DFT results

Ag3Mg (space group I4/mmm, no. 139) / linear response in r2SCAN / λ 0.20
C3LuW2 (space group P63/mmc, no. 194) / linear response in r2SCAN / λ 0.62
Ga3S4 (space group Fd-3m, no. 227) / linear response in r2SCAN / λ 0.53
AlC2Hf4 (space group Cmcm, no. 63) / linear response in r2SCAN / λ 0.35